{"formula": "Bi₂S₃", "sg": "P3̄m1, no. 164", "xc": "r²SCAN+rVV10", "unit cell volume (5 atoms) [Å³]": 132.7, "volume per atom [Å³]": 26.53}
{"formula": "NbTi₃Si₃Ge", "sg": "Pm, no. 6", "xc": "DFT (PBE)", "unit cell volume (8 atoms) [Å³]": 123.5, "volume per atom [Å³]": 15.43}
{"formula": "LaScIn₂O₆", "sg": "R3̄, no. 148", "xc": "HSE06 hybrid DFT", "unit cell volume (hexagonal axes) [Å³]": 451.4, "number of formula units Z": 3, "volume per atom [Å³]": 15.05}
{"formula": "InBPSb", "sg": "P3m1, no. 156", "xc": "DFT (PBEsol)", "unit cell volume [Å³]": 85.85, "number of formula units Z": 1}
{"formula": "BaSrCu₂TeSeF₂", "sg": "P4/nmm, no. 129", "xc": "HSE06 hybrid DFT", "unit cell volume [Å³]": 333.8, "number of formula units Z": 2}
{"formula": "Sr₂CuSiH₂", "sg": "R3m, no. 160", "xc": "r2SCAN meta-GGA", "unit cell volume (hexagonal axes, 18 atoms) [Å³]": 352.1}
{"formula": "rock-salt RbI", "sg": "Fm-3m", "xc": "AM05", "unit cell volume (Z = 4) [Å³]": 413.8, "volume per atom [Å³]": 51.73}
{"formula": "Cu₅AgO₂", "sg": "Cm, no. 8", "xc": "BEEF-vdW", "unit cell volume [Å³]": 204.3, "number of formula units Z": 2, "volume per atom [Å³]": 12.77}
{"formula": "AgAuAlAsS₄", "sg": "P1, no. 1", "xc": "HSE06 hybrid DFT", "remark": "doubtful: it relaxed to a cell whose proportions differ from the given one's by over 8%", "unit cell volume (8 atoms) [Å³]": 186.8}
{"formula": "SrGeF₆", "sg": "R3̄, no. 148", "xc": "r2SCAN meta-GGA", "unit cell volume (hexagonal axes, 24 atoms) [Å³]": 293.8, "volume per atom [Å³]": 12.24}
{"formula": "Mn2TiSb", "sg": "Fm-3m", "xc": "r2SCAN meta-GGA", "unit cell volume [Å³]": 257.1, "number of atoms in the cell": 16, "volume per atom [Å³]": 16.07}
{"formula": "Na2ClI", "sg": "R-3m", "xc": "DFT (PBEsol)", "unit cell volume (hexagonal axes) [Å³]": 334.9, "number of atoms in the cell": 12}
{"formula": "Ba₂Cu₂SO₃", "sg": "Fmmm, no. 69", "xc": "DFT (PBEsol)", "unit cell volume [Å³]": 546.1, "number of atoms in the cell": 32, "volume per atom [Å³]": 17.07}
{"formula": "monoclinic ScOF", "xc": "MS0", "unit cell volume [Å³]": 139.9, "number of atoms in the cell": 12, "volume per atom [Å³]": 11.66}
{"formula": "Sr2OPo", "sg": "P4/nmm", "xc": "DFT (PBEsol)", "unit cell volume [Å³]": 218.5, "number of atoms in the cell": 8}
{"formula": "ZrAg3Si", "sg": "C2/m", "xc": "r2SCAN meta-GGA", "unit cell volume [Å³]": 2800, "number of formula units Z": 32}